Simulation summary

r²SCAN+rVV10 run on RbMgP (P4/nmm) finished: specific heat at constant volume at 298 K = 0.492 J/(g K)
DFT-r2SCAN run on KLi2BO3 (Pnma) finished: specific heat at constant volume at 298 K = 1.05 J/(g K)
r²SCAN+rVV10 run on monoclinic Br9 Hf2 Rb1 (P2/c) finished: specific heat at constant volume at 298 K = 0.250 J/(g K)
DFT-r2SCAN run on Cu2HfTe2Se (C2/m) finished: specific heat at constant volume at 298 K = 0.226 J/(g K)
DFT-r2SCAN run on tetragonal Ag2 Ca1 O12 P4 (P4/nbm) finished: specific heat at constant volume at 298 K = 0.553 J/(g K)
r²SCAN+rVV10 run on monoclinic Bi1 Cl6 Lu1 (C2) finished: specific heat at constant volume at 298 K = 0.317 J/(g K)
r²SCAN+rVV10 run on CaY2S4 (Fd-3m) finished: specific heat at constant volume at 298 K = 0.463 J/(g K)
DFT-r2SCAN run on perovskite CuSeO3 (Pnma) finished: specific heat at constant volume at 298 K = 0.503 J/(g K)
DFT-r2SCAN run on cubic P1 Rh1 Se1 (P213) finished: specific heat at constant volume at 298 K = 0.307 J/(g K)